Computed values

Crystal, Space group, Method, Remark, HSE06-calculated average altermagnetic (AM) splitting of opposite-spin bands [eV]
Mn2FeCl6, "Pbcn, #60", a study of an altermagnet's splitting in HSE06 (with r2SCAN+U's k-mesh correction), from a coarse k-mesh, 0.005
RbRu2O4F3, "C2, #5", a study of an altermagnet's splitting in HSE06 (with r2SCAN+rVV10's k-mesh correction), -, 0.150
KOs2O5(OH), "Cc, #9", a study of an altermagnet's splitting in HSE06 (with r2SCAN+rVV10's k-mesh correction), -, 0.072
Cr2S3, "R-3c, #167", a test of r2SCAN's magnetic order (no splitting calculated), -, 0.000
NiMn2(BO3)2, Pnn2, a test of r2SCAN+U's magnetic order (no splitting calculated), -, 0.000
Ba4AgCu2InO8, I4/mmm, a study of an altermagnet's splitting in HSE06 (with r2SCAN's k-mesh correction), from a coarse k-mesh, 0.053
MgMnS2, "Pbcn, #60", a study of an altermagnet's splitting in HSE06 (with r2SCAN's k-mesh correction), from a coarse k-mesh, 0.108
Co2CrBr6, "Pc, #7", a test of r2SCAN+U+rVV10's magnetic order (no splitting calculated), -, 0.000
MnTaO3F, Cc, a test of r2SCAN+U's magnetic order (no splitting calculated), -, 0.000
BaAuRuO5, "Imma, #74", a study of an altermagnet's splitting in HSE06 (with r2SCAN's k-mesh correction), -, 0.048
NiMnCl4, "P2_12_12, #18", a study of an altermagnet's splitting in HSE06 (with r2SCAN+U's k-mesh correction), -, 0.071
KRuF5, "C2/m, #12", a study of an altermagnet's splitting in HSE06 (with r2SCAN's k-mesh correction), -, 0.006
CrF3, "Imma, #74", a study of an altermagnet's splitting in HSE06 (with r2SCAN+U's k-mesh correction), from a coarse k-mesh, 0.014
Cr2ReO6, "P4_2/mnm, #136", a test of r2SCAN+U's magnetic order (no splitting calculated), -, 0.000
Fe2Br5F, C2/c, a study of an altermagnet's splitting in HSE06 (with r2SCAN+U+rVV10's k-mesh correction), from a coarse k-mesh, 0.040
NiFeO(AsO4), "P-1, #2", a test of r2SCAN+U's magnetic order (no splitting calculated), -, 0.000
Sm2MnCrO6, P21/c, a test of r2SCAN's magnetic order (no splitting calculated), -, 0.000
NiOsO3(OH), P21, a study of an altermagnet's splitting in HSE06 (with r2SCAN+U's k-mesh correction), from a coarse k-mesh, 0.059
Fe(OH)2F, Cc, a study of an altermagnet's splitting in HSE06 (with r2SCAN+U's k-mesh correction), -, 0.061
Na2CoCl4, "Pnma, #62", a test of r2SCAN+U+rVV10's magnetic order (no splitting calculated), -, 0.000